Computed values

Formula, Space group, Functional, Result
cubic Ca2RuH6, #225, r²SCAN, Fröhlich α (electrons) 2.15; Eb (electron polaron) 97 meV; polaron mass for electrons 1.1 m₀; hole Fröhlich parameter αh 9.85; mean longitudinal optical phonon energy 44 meV
mazorite (tribasic barium phosphate), -, r²SCAN, Fröhlich α (electrons) 4.87; Eb (electron polaron) 216 meV; polaron mass for electrons 3.9 m₀; hole Fröhlich parameter αh 7.70; mean longitudinal optical phonon energy 41 meV
monoclinic yttrium orthoniobate (YNbO4), #13, r²SCAN, Fröhlich α (electrons) 3.23; Eb (electron polaron) 255 meV; polaron mass for electrons 4.4 m₀; hole Fröhlich parameter αh 3.20; Eb (hole polaron) 252 meV; m* (hole polaron) 4.4 m₀
monoclinic Cu2CdSiSeS3, #8, r²SCAN, Fröhlich α (electrons) 0.386; Eb (electron polaron) 12 meV; polaron mass for electrons 0.21 m₀; hole Fröhlich parameter αh 0.851; Eb (hole polaron) 26 meV; m* (hole polaron) 0.97 m₀
cubic Ba2MgMoO6, #225, r²SCAN, Fröhlich α (electrons) 2.86; Eb (electron polaron) 204 meV; polaron mass for electrons 2.3 m₀; hole Fröhlich parameter αh 3.88; Eb (hole polaron) 282 meV; m* (hole polaron) 5.7 m₀
monoclinic Na3Sc(BO3)2, #14, r²SCAN, Fröhlich α (electrons) 3.00; Eb (electron polaron) 213 meV; polaron mass for electrons 1.2 m₀; hole Fröhlich parameter αh 6.99; mean longitudinal optical phonon energy 68 meV
monoclinic SnTe2Se6, #12, r2SCAN+rVV10 and r2SCAN, Fröhlich α (electrons) 0.558; Eb (electron polaron) 11 meV; polaron mass for electrons 0.27 m₀
SrSb2O4, C2/m, r2SCAN+rVV10 and r2SCAN, Fröhlich α (electrons) 2.86; Eb (electron polaron) 161 meV; hole Fröhlich parameter αh 3.91; Eb (hole polaron) 221 meV; mean longitudinal optical phonon energy 55 meV
CaAg2TiS4, I-42m, r²SCAN, Fröhlich α (electrons) 1.16; Eb (electron polaron) 41 meV; polaron mass for electrons 1.2 m₀; hole Fröhlich parameter αh 1.23; Eb (hole polaron) 43 meV; m* (hole polaron) 1.3 m₀
monoclinic LaYIn2Se4, #10, r2SCAN+rVV10 and r2SCAN, Fröhlich α (electrons) 2.17; Eb (electron polaron) 40 meV; polaron mass for electrons 1.1 m₀; hole Fröhlich parameter αh 1.29; Eb (hole polaron) 24 meV; m* (hole polaron) 0.33 m₀
monoclinic YSbSe3, #11, r2SCAN+rVV10 and r2SCAN, Fröhlich α (electrons) 1.17; Eb (electron polaron) 29 meV; polaron mass for electrons 0.82 m₀; hole Fröhlich parameter αh 1.22; Eb (hole polaron) 30 meV; m* (hole polaron) 0.86 m₀
CaC2O2N2, R3c, r²SCAN, Fröhlich α (electrons) 7.87; hole Fröhlich parameter αh 8.32; mean longitudinal optical phonon energy 44 meV